Q: What does r2SCAN+rVV10 give for PdBr2 (space group C2/c) (for T = 300 K)?
A: The a-axis lattice thermal conductivity of a single 100 nm grain is 0.67 W/m·K, the intragrain lattice thermal conductivity along b for a grain size of 100 nm is 0.66 W/m·K and the intragrain lattice thermal conductivity along c for a grain size of 100 nm is 3.6 W/m·K.

Task: estimate the r2SCAN result for PbFCl-type NdSeF (for T = 600 K).
Answer: a-axis lattice thermal conductivity of a single 100 nm grain 2.0 W/m·K, intragrain lattice thermal conductivity along b for a grain size of 100 nm 2.0 W/m·K and intragrain lattice thermal conductivity along c for a grain size of 100 nm 1.6 W/m·K

Q: What does r2SCAN give for BaPtF (space group R-3m) (at 300 K)?
A: The a-axis lattice thermal conductivity of a single 100 nm grain is 5.2 W/m·K, the intragrain lattice thermal conductivity along b for a grain size of 100 nm is 5.2 W/m·K and the intragrain lattice thermal conductivity along c for a grain size of 100 nm is 1.5 W/m·K.

Task: estimate the r2SCAN result for LiInSiO4 olivine (for T = 300 K).
Answer: a-axis lattice thermal conductivity of a single 100 nm grain 2.5 W/m·K, intragrain lattice thermal conductivity along b for a grain size of 100 nm 3.3 W/m·K and intragrain lattice thermal conductivity along c for a grain size of 100 nm 3.0 W/m·K

Q: What does r2SCAN give for ZnSiTeO6 (space group P-31c) (for T = 300 K)?
A: The a-axis lattice thermal conductivity of a single 100 nm grain is 6.4 W/m·K, the intragrain lattice thermal conductivity along b for a grain size of 100 nm is 6.4 W/m·K and the intragrain lattice thermal conductivity along c for a grain size of 100 nm is 3.7 W/m·K.

Q: What does r2SCAN give for Tb4N2Se3 (space group C2/m) (at 300 K)?
A: The a-axis lattice thermal conductivity of a single 100 nm grain is 2.4 W/m·K, the intragrain lattice thermal conductivity along b for a grain size of 100 nm is 4.9 W/m·K and the intragrain lattice thermal conductivity along c for a grain size of 100 nm is 2.7 W/m·K.

Task: estimate the r2SCAN+rVV10 result for rhombohedral BiI3 (for T = 300 K).
Answer: a-axis lattice thermal conductivity of a single 100 nm grain 0.51 W/m·K, intragrain lattice thermal conductivity along b for a grain size of 100 nm 0.51 W/m·K and intragrain lattice thermal conductivity along c for a grain size of 100 nm 0.26 W/m·K

Q: What does r2SCAN+U give for YCoTeO6 (space group P-31c) (at 300 K)?
A: The a-axis lattice thermal conductivity of a single 100 nm grain is 9.4 W/m·K, the intragrain lattice thermal conductivity along b for a grain size of 100 nm is 9.4 W/m·K and the intragrain lattice thermal conductivity along c for a grain size of 100 nm is 6.5 W/m·K.

Q: What does r2SCAN+rVV10 give for SiTe (space group Cmc21) (for T = 300 K)?
A: The a-axis lattice thermal conductivity of a single 100 nm grain is 7.9 W/m·K, the intragrain lattice thermal conductivity along b for a grain size of 100 nm is 0.73 W/m·K and the intragrain lattice thermal conductivity along c for a grain size of 100 nm is 11 W/m·K.

Q: What does r2SCAN give for Sr3GdRhO6 (space group R-3c) (for T = 600 K)?
A: The a-axis lattice thermal conductivity of a single 100 nm grain is 1.8 W/m·K, the intragrain lattice thermal conductivity along b for a grain size of 100 nm is 1.8 W/m·K and the intragrain lattice thermal conductivity along c for a grain size of 100 nm is 3.0 W/m·K.

Q: What does r2SCAN give for PdGeS (space group Pca21) (for T = 600 K)?
A: The a-axis lattice thermal conductivity of a single 100 nm grain is 5.3 W/m·K, the intragrain lattice thermal conductivity along b for a grain size of 100 nm is 4.2 W/m·K and the intragrain lattice thermal conductivity along c for a grain size of 100 nm is 5.8 W/m·K.

Task: estimate the r2SCAN+rVV10 result for Pd3As2S8 (space group P-3m1) (for T = 300 K).
Answer: a-axis lattice thermal conductivity of a single 100 nm grain 1.6 W/m·K, intragrain lattice thermal conductivity along b for a grain size of 100 nm 1.6 W/m·K and intragrain lattice thermal conductivity along c for a grain size of 100 nm 1.1 W/m·K

Q: What does r2SCAN give for Ag2BeSiS4 (space group I-4) (for T = 300 K)?
A: The a-axis lattice thermal conductivity of a single 100 nm grain is 1.2 W/m·K, the intragrain lattice thermal conductivity along b for a grain size of 100 nm is 1.2 W/m·K and the intragrain lattice thermal conductivity along c for a grain size of 100 nm is 1.0 W/m·K.

Q: What does r2SCAN give for YGeF7 (space group P21/c) (for T = 300 K)?
A: The a-axis lattice thermal conductivity of a single 100 nm grain is 2.4 W/m·K, the intragrain lattice thermal conductivity along b for a grain size of 100 nm is 2.5 W/m·K and the intragrain lattice thermal conductivity along c for a grain size of 100 nm is 2.5 W/m·K.